First-principles data

DFT-r2SCAN run on BaSn (001) in Cmcm, terminated by BaSn over BaSn finished: change in distance of the outermost Ba atoms from the slab midplane on relaxation = 0.23 Å, change in distance of the outermost Sn atoms from the slab midplane on relaxation = 0.00 Å